r2SCAN + spin-orbit coupling predicts that electrons in Mg2CdZn2Te5 (space group I-4m2) has a thermoelectric power (TEP) at 900 K with doping of 1e+18 per cubic centimetre of -413 uV/K, a thermoelectric power (TEP) at 900 K with doping of 1e+19 per cubic centimetre of -226 uV/K and a thermoelectric power (TEP) at 900 K with doping of 1e+20 per cubic centimetre of -111 uV/K.

DFT-HSE06 predicts that La₂TaN₃ (space group C2/c) has a calculated E_gap with SO coupling of 0.00 eV.

DFT-r2SCAN predicts that Au2RuO6 (space group C2/m) has a formation energy per atom of -0.38 eV atom⁻¹.

DFT-r2SCAN gives the (100) Ru₂CrGe surface (space group Fm3̄m) (outermost layer 2 Ru, subsurface CrGe) an electron work function of 4.08 eV.

DFT-r2SCAN predicts that ScAgGe (space group P6̄m2) has a ħω_p of 1.56 eV, a root mean square (RMS) electron velocity on the Fermi surface of 3.38 ×10⁵ m/s, a ρ0 × λ of 83.3 ×10⁻¹⁶ Ω m², a lowest free-carrier plasma energy of 0.99 eV, a largest intraband plasma frequency of 1.77 eV and a resistivity–mean free path product along the best axis of 68.5 ×10⁻¹⁶ Ω m².

DFT-r2SCAN predicts that Sc₂SbSe (space group P6̄m2) has a per-atom electron population of the occupied Sc(3d) states of 1.8, a centroid of the occupied Sc 3d PDOS (EF = 0) of -2.65 eV, a per-atom electron population of the occupied Sb(5s) states of 1.6, a centroid of the occupied Sb 5s PDOS (EF = 0) of -9.80 eV, a per-atom electron population of the occupied Sb(5p) states of 4.0 and a centroid of the occupied Sb 5p PDOS (EF = 0) of -2.86 eV.

DFT-r2SCAN predicts that CaIrCuGe₂ (space group I4̄m2) has a reflectance at 450 nm of 33 %, a reflectance at 550 nm of 32 %, a reflectance at 633 nm of 59 % and a reflectance at 650 nm of 61 %.

r2SCAN+rVV10 and r2SCAN predicts that ZnInGaTe₃S (space group P1) (remark: signs depend on the cell's orientation) has a piezoelectric matrix element e21 (stress-charge form) of 0.00 C/m², a piezoelectric matrix element e22 (stress-charge form) of 0.05 C/m², a piezoelectric matrix element e23 (stress-charge form) of 0.02 C/m², a piezoelectric matrix element e24 (stress-charge form) of 0.09 C/m², a piezoelectric matrix element e25 (stress-charge form) of 0.12 C/m² and a piezoelectric matrix element e26 (stress-charge form) of 0.00 C/m².

DFT-r2SCAN gives LaPt2Ga5 (space group Immm) a D(EF) of 0.28 per eV per atom.

DFT-r2SCAN gives Ti₂Nb₁₀InSn₃ (space group Pmmm) a D_calc of 8.37 g/cm^3.

r2SCAN+rVV10 gives LaAg₅Te₄ (space group Immm) a volume of 27.6 Å3/atom.

DFT-r2SCAN gives V₃NiP₄ (space group Pm) (remark: metallic, and in good metals electrons carry most of the heat) a B/G of 1.25, a longitudinal sound velocity vL of 7.11 km s⁻¹, a transverse sound velocity of 4.43 km s⁻¹, an average sound velocity of 4.88 km s⁻¹, a TD of 614 K and a κ_min of 1.6 W/mK.

r2SCAN+rVV10 predicts that Cs₂KInAs₂ (space group Ibam) has a K NQCC (absolute value) of 4.34 MHz, a highest K NQR frequency of 2.35 MHz, a principal EFG component Vzz at the In site of 0.54 ×10²¹ V/m², a (Vxx − Vyy)/Vzz at the In site of 0.63, an In NQCC (absolute value) of 10.2 MHz and a highest In NQR frequency of 1.64 MHz.

DFT-r2SCAN predicts that La2InGaO6 (space group P21/c) has a shear modulus G of 71.7 GPa, an elastic modulus (E) of 188 GPa, a transverse contraction ratio of 0.31, a D_calc of 7.15 g/cm^3, a bulk modulus (K) of 168 GPa and a universal anisotropy factor AU of 0.17.

DFT-r2SCAN gives MnPt₅ (space group Cmmm) an interband ε2 at 0.5 eV of 123, an interband ε2 at 0.75 eV of 92, an interband ε2 at 1 eV of 60, an interband ε2 at 1.25 eV of 44, an interband ε2 at 1.5 eV of 34 and an interband ε2 at 2 eV of 26.

r2SCAN+rVV10 with HSE06 band edges gives N on O's site in C10H8Cl4O6Pb (space group C2/c) (site 8f at 0.12 0.09 0.71) a number of unpaired electrons (q = +1) of 0.00, a number of unpaired electrons (q = 0) of 1 and a number of unpaired electrons (q = -1) of 0.00.